Simulation summary

| Formula | Space group | Method | Remark | Result |
|---|---|---|---|---|
| rhombohedral Ag₂NbO₆Ta | #148 | GGA-PBE | - | cell volume (hexagonal axes) 372.6 Å³; number of formula units Z 3; volume per atom 12.42 Å³ |
| tetragonal Cd₂InNaS₄ | #121 | GGA-PBEsol | - | cell volume (16 atoms) 408.1 Å³ |
| ZrTiCo | P21/m | r²SCAN | - | cell volume (6 atoms) 102.5 Å³ |
| rhombohedral CSi₄ | #160 | GGA-PBEsol | - | cell volume (hexagonal axes) 470.0 Å³; number of atoms in the cell 30 |
| orthorhombic H₄Mg₂Ru | #63 | r²SCAN | - | cell volume (28 atoms) 279.2 Å³ |
| CeC2 | I4/mmm | HSE | - | cell volume 85.13 Å³; number of formula units Z 2 |
| GeO2 | Pnma | GGA-PBEsol | - | cell volume (Z = 4) 122.6 Å³; volume per atom 10.21 Å³ |
| TiMn2NbO8 | Cmmm | PET-OMat-S (machine-learned potential) | not the ground state | cell volume 264.3 Å³; number of atoms in the cell 24 |
| hexagonal PtRu₉ | #187 | GGA-PBEsol | - | cell volume (Z = 1) 134.9 Å³; volume per atom 13.49 Å³ |
| tetragonal Cs₂PdSe₈ | #142 | BLYP | - | cell volume 3652 Å³; number of formula units Z 8 |
| monoclinic K₄Pt₂SeTe₃ | #8 | MACE-MPA-0 (machine-learned potential) | - | cell volume (20 atoms) 646.3 Å³ |
| MgZn5S2Te4 | Cm | HISS | - | cell volume 621.0 Å³; number of atoms in the cell 24 |